DFT results

Task: estimate the DFT (r2SCAN) result for L21 Co2GeZn.
Answer: maximum spin moment within an atomic sphere 0.76 μB

Task: estimate the r2SCAN+rVV10 result for Ba7InSb2O2 (I4/mmm).
Answer: maximum spin moment within an atomic sphere 0.27 μB

Task: estimate the DFT (r2SCAN) result for the Ti-Nb-Mn compound TiNb6Mn2 (C2/m).
Answer: maximum spin moment within an atomic sphere 3.10 μB

Task: estimate the r2SCAN+U result for molybdenum fluoride (MoF3) (Pm-3m).
Answer: maximum spin moment within an atomic sphere 1.74 μB
In the lab, MoF3 (rhombohedral VF3 type, R-3c) shows an ordered moment of 3 μB (for Mo, approximate, neutron diffraction).

Q: What does r2SCAN+U+rVV10 give for cesium potassium manganese chloride (CsK2MnCl5) (I4/mcm)?
A: The maximum spin moment within an atomic sphere is 4.30 μB.

Q: What does DFT (r2SCAN) give for barium calcium ruthenium oxide (Ba3CaRuO6) (R-3c)?
A: The maximum spin moment within an atomic sphere is 1.17 μB, the average spin splitting in the highest 1 eV of occupied states is 0.001 eV, the mean spin splitting ⟨ΔEs⟩ of the empty bands (lowest 1 eV) is 0.003 eV and the altermagnetic stabilisation energy, min E_other − min EAM is 0.4 meV per magnetic atom.

Task: estimate the DFT (r2SCAN) result for yttrium scandium nitride (YSc2N) (R-3m).
Answer: maximum spin moment within an atomic sphere 0.28 μB

Q: What does DFT (r2SCAN) give for La2Co3Ni (R-3m)?
A: The maximum spin moment within an atomic sphere is 1.59 μB.

Task: estimate the r2SCAN+U result for sodium aluminum vanadium fluoride (NaAlVF6) (P-31c).
Answer: maximum spin moment within an atomic sphere 2.28 μB

Q: What does DFT (r2SCAN) give for the Ba-Sr-Ga compound Ba3Sr2Ga2 (C2/m)?
A: The maximum spin moment within an atomic sphere is 0.17 μB.

Task: estimate the r2SCAN+U+rVV10 result for C4H6Mn2O6 (P21/c).
Answer: maximum spin moment within an atomic sphere 4.25 μB, average spin splitting in the highest 1 eV of occupied states 0.020 eV, mean spin splitting ⟨ΔEs⟩ of the empty bands (lowest 1 eV) 0.025 eV and altermagnetic stabilisation energy, min E_other − min EAM 0.0 meV per magnetic atom

Q: What does r2SCAN+rVV10 give for iron scandium bromide (FeSc7Br12) (R-3)?
A: The maximum spin moment within an atomic sphere is 0.40 μB.

Q: What does r2SCAN+U give for ZnFeAs2O7 (P21/c)?
A: The maximum spin moment within an atomic sphere is 3.37 μB and the altermagnetic stabilisation energy, min E_other − min EAM is -0.9 meV per magnetic atom.

Q: What does DFT (r2SCAN) give for palladium ruthenium oxide (PdRuO4) (P21/c)?
A: The maximum spin moment within an atomic sphere is 0.88 μB and the altermagnetic stabilisation energy, min E_other − min EAM is -15 meV per magnetic atom.

Task: estimate the r2SCAN+U+rVV10 result for Fe(NH3)2C2O4 (C2/c).
Answer: maximum spin moment within an atomic sphere 3.50 μB

Task: estimate the DFT (r2SCAN) result for manganese palladium sulfide (MnPdS4) (Imma).
Answer: maximum spin moment within an atomic sphere 2.98 μB and altermagnetic stabilisation energy, min E_other − min EAM -52 meV per magnetic atom

Task: estimate the r2SCAN+U result for NiPtHfO6 (P42nm).
Answer: maximum spin moment within an atomic sphere 1.56 μB and altermagnetic stabilisation energy, min E_other − min EAM -84 meV per magnetic atom

Task: estimate the DFT (r2SCAN) result for BiClMnS2 (Pnma).
Answer: maximum spin moment within an atomic sphere 4.34 μB and altermagnetic stabilisation energy, min E_other − min EAM -4.1 meV per magnetic atom

Task: estimate the DFT (r2SCAN) result for lithium cerium zirconium sulfide (Li3CeZr2S6) (C2/m).
Answer: maximum spin moment within an atomic sphere 0.94 μB

Q: What does DFT (r2SCAN) give for the Zr-Mn-Bi compound Zr4MnBi2 (I4/mcm)?
A: The maximum spin moment within an atomic sphere is 2.65 μB.

Task: estimate the DFT (r2SCAN) result for strontium manganese nitride (Sr2MnN3) (P-1).
Answer: maximum spin moment within an atomic sphere 1.15 μB

Q: What does r2SCAN+U give for BiMg2FeO6 (R3)?
A: The maximum spin moment within an atomic sphere is 3.97 μB.

Task: estimate the DFT (r2SCAN) result for the Zr-V-Pt compound Zr3VPt12 (P4/mmm).
Answer: maximum spin moment within an atomic sphere 1.79 μB

Q: What does r2SCAN+rVV10 give for vanadium oxide (VO3) (C2/m)?
A: The maximum spin moment within an atomic sphere is 0.57 μB.

Task: estimate the DFT (r2SCAN) result for chromium uranium sulfide (Cr6US8) (R-3).
Answer: maximum spin moment within an atomic sphere 2.88 μB

Q: What does DFT (r2SCAN) give for the Hf-V-Cr compound HfVCr (Imma)?
A: The maximum spin moment within an atomic sphere is 2.03 μB, the average spin splitting in the highest 1 eV of occupied states is 0.108 eV, the mean spin splitting ⟨ΔEs⟩ of the empty bands (lowest 1 eV) is 0.12 eV, the maximum current spin polarization is 19 % and the altermagnetic stabilisation energy, min E_other − min EAM is 35 meV per magnetic atom.

Task: estimate the DFT (r2SCAN) result for gadolinium nickel phosphide (GdNi2P2) (I4/mmm).
Answer: maximum spin moment within an atomic sphere 7.03 μB

Task: estimate the r2SCAN+U result for silver copper fluoride (Ag3Cu4F12) (C2/m).
Answer: maximum spin moment within an atomic sphere 0.79 μB

Q: What does DFT (r2SCAN) give for the Sc-Nb-Ga compound Sc4NbGa3 (I4/mcm)?
A: The maximum spin moment within an atomic sphere is 0.16 μB.

Q: What does DFT (r2SCAN) give for the Y-Ti-Al compound Y3Ti2Al9 (Immm)?
A: The maximum spin moment within an atomic sphere is 0.73 μB.

Task: estimate the DFT (r2SCAN) result for calcium magnesium rhodium oxide (Ca2MgRhO6) (C2/m).
Answer: maximum spin moment within an atomic sphere 1.21 μB

Q: What does r2SCAN+U give for magnesium cobalt manganese oxide (MgCoMnO4) (P2/m)?
A: The maximum spin moment within an atomic sphere is 2.68 μB.